| Crystal | Space group | System | Method | Result |
|---|---|---|---|---|
| MgTiIrGa | F$\bar{4}$3m | - | DFT (r2SCAN) | phonon free energy F$_{ph}$(50 K) 35 meV/atom; phonon free energy F$_{ph}$(100 K) 31 meV/atom; phonon free energy F$_{ph}$(200 K) 13 meV/atom; phonon free energy F$_{ph}$(298 K) -16 meV/atom; phonon free energy F$_{ph}$(600 K) -146 meV/atom; phonon free energy F$_{ph}$(1000 K) -377 meV/atom |
| PbCd$_{4}$Te$_{4}$Se | Imm2 | - | DFT (PBEsol) | effective mass of electrons 0.35 m_0 |
| Ag2GeTe2S | Cmc21 | Al on Ge's site, in the growth that favours it most | r2SCAN+rVV10 with HSE06 band edges | formation energy with the Fermi level at midgap 0.68 eV |
| TiAuAl | P-6m2 | - | DFT (r2SCAN) | density of states within about 0.2 eV of the Fermi energy 0.706 states/eV per atom; average electron speed at the Fermi level 3.342 10⁵ m/s; isotropically averaged Drude plasma energy 3.865 eV; basal-plane Drude plasma energy ħω_p 3.025 eV; ω$_{p}$ ∥ c 5.149 eV; direction-averaged ρλ 13.31 10⁻¹⁶ Ω m² |